Formula, Space group, Method, Result
Hf5Fe4Al, P4/mmm, MACE-MPA-0 (machine-learned potential), unit-cell volume (10 atoms) 161.1 Å³; volume per atom 16.11 Å³
Hf₃In₄, P4/mbm, GGA-PBEsol, unit-cell volume (14 atoms) 317.0 Å³
Zr₄HfWN₆, C2/m, GGA-PBEsol, unit-cell volume (Z = 2) 314.1 Å³
TiFeBC, Cmcm, r²SCAN, unit cell volume (16 atoms) 148.3 Å³; volume per atom 9.270 Å³
cuprite (Cu₂O), -, LDA, cell volume (6 atoms) 73.13 Å³
BaSrNi₂Pb₆, Amm2, GGA-PBEsol, cell volume (20 atoms) 538.6 Å³; volume per atom 26.93 Å³
Cs₃H(SH)₂, C2/m, r2SCAN+rVV10, volume of the unit cell (Z = 4) 848.0 Å³; volume per atom 26.50 Å³
Al3B2P5, Imm2, r²SCAN, unit-cell volume (20 atoms) 333.9 Å³
Ba2TiSiO6, Fm-3m, r2SCAN+D3(BJ), conventional cell volume (Z = 4) 464.8 Å³
CsSb₂F₁₁, P2₁/c, r²SCAN, cell volume V 958.7 Å³; number of atoms in the cell 56
Hg₄S₃Te, Cm, Stillinger-Weber (force field), volume of the conventional unit cell 431.9 Å³; number of formula units Z 2
BaCo2Si, P63/mmc, PET-OMat-S (machine-learned potential), volume of the conventional unit cell 163.9 Å³; number of atoms in the cell 8; volume per atom 20.49 Å³